TM gives Bi2ThLi2 (space group P-3m1, #164) a volume of 27.5 Å³ per atom.
MACE-MPA-0 (machine-learned potential) gives lithium hexafluorostannate (space group P312, #149) a volume of 12.2 Å³ per atom.